BeTe1−xSex (x = 0.108) (space group F-43m), random substitutional alloy
functional: r²SCAN
enthalpy of formation: -0.5 eV/atom